{"compound": "Pt2CoNi5", "space_group": "Immm, orthorhombic", "method": "DFT-PBEsol", "remark": "doubtful; another spin order may be lower", "magnetic moment [μB/formula unit]": 5.75}
{"compound": "ZnInAlSe4", "space_group": "I-4", "method": "DFT-r2SCAN", "magnetic moment [μB/formula unit]": 0.00}
{"compound": "InF (indium monofluoride)", "space_group": "Pbcm, orthorhombic", "method": "DFT-r2SCAN", "net magnetic moment [μB/formula unit]": 0.00}
{"compound": "Eu3Fe5O12 (europium iron garnet)", "space_group": "Ia-3d, cubic", "method": "revPBE", "net magnetisation per formula unit [μB]": 23.0}
{"compound": "LaPdBi", "space_group": "P4/nmm", "method": "DFT-r2SCAN", "net magnetic moment [μB per formula unit]": 0.00}
{"compound": "HfAlCN", "space_group": "P3m1, trigonal", "method": "DFT-r2SCAN", "magnetic moment [μB/formula unit]": 0.00}
{"compound": "CrAsS", "space_group": "P213, cubic", "method": "DFT-r2SCAN", "total spin moment [μB per formula unit]": 3.0}
{"compound": "CrTa2O5N", "space_group": "Cmmm, orthorhombic", "method": "r2SCAN+U", "net magnetic moment [μB per formula unit]": 0.00}